{"formula": "monoclinic SnMg4Te4Se", "sg": "Cm", "xc": "r2SCAN meta-GGA", "unit cell volume (20 atoms) [Å³]": 678.4}
{"formula": "HgPb2Sn3Te6", "sg": "C2/m", "xc": "PET-OMat-S (machine-learned potential)", "volume of the conventional unit cell (Z = 2) [Å³]": 797.0}
{"formula": "orthorhombic Ta-Al compound Ta2Al3", "sg": "Fdd2", "xc": "PET-OMAD-S (machine-learned potential)", "unit cell volume [Å³]": 634.6, "number of formula units Z": 8}
{"formula": "tetragonal tantalum zirconium vanadium nitride (Ta2ZrVN4)", "sg": "P4mm", "xc": "MACE-MPA-0 (machine-learned potential)", "remark": "not the ground state", "cell volume V [Å³]": 86.41, "number of formula units Z": 1}
{"formula": "alpha-TiCl3", "xc": "rev-vdW-DF2", "unit cell volume (hexagonal axes, 24 atoms) [Å³]": 536.5}
{"formula": "spinel Sn3N4", "xc": "DFT (PBE)", "cell volume [Å³]": 764.0, "number of formula units Z": 8}
{"formula": "orthorhombic bismuth tantalum oxide (BiTaO4)", "sg": "Cmc2_1", "xc": "MACE-MPA-0+D3(BJ) (machine-learned potential)", "cell volume (Z = 4) [Å³]": 334.1}
{"formula": "orthorhombic Ru-Sn-Pb compound RuSnPb", "sg": "Ima2", "xc": "HSE06 hybrid DFT", "unit-cell volume (12 atoms) [Å³]": 243.5}
{"formula": "orthorhombic C2H3N5O2", "sg": "P2_12_12_1", "xc": "DFT-LDA", "unit-cell volume [Å³]": 422.9, "number of atoms in the cell": 48}
{"formula": "rhombohedral GeSi3", "sg": "R-3m", "xc": "DFT-LDA", "volume of the conventional unit cell (hexagonal axes) [Å³]": 259.1, "number of formula units Z": 3, "volume per atom [Å³]": 21.59}
{"formula": "AlB2-type YB2", "xc": "r2SCAN meta-GGA", "volume of the conventional unit cell (3 atoms) [Å³]": 36.44}
{"formula": "monoclinic Gd5C6Cl3", "sg": "C2/m", "xc": "r2SCAN meta-GGA", "unit cell volume (Z = 4) [Å³]": 1040}
{"formula": "trigonal barium copper telluride (BaCu2Te2)", "sg": "P-3m1", "xc": "r2SCAN meta-GGA", "unit cell volume [Å³]": 136.4, "number of formula units Z": 1}
{"formula": "cubic zinc selenide (ZnSe)", "sg": "Fm-3m", "xc": "DFT (PBEsol)", "unit cell volume [Å³]": 146.4, "number of atoms in the cell": 8, "volume per atom [Å³]": 18.31}
{"formula": "elpasolite YLiCs2Cl6", "sg": "Fm-3m", "xc": "r2SCAN meta-GGA", "unit cell volume [Å³]": 1155, "number of atoms in the cell": 40, "volume per atom [Å³]": 28.88}
{"formula": "triclinic cesium thallium gallium antimonide (Cs6TlGaSb4)", "sg": "P-1", "xc": "r2SCAN meta-GGA", "cell volume [Å³]": 1219, "number of formula units Z": 2}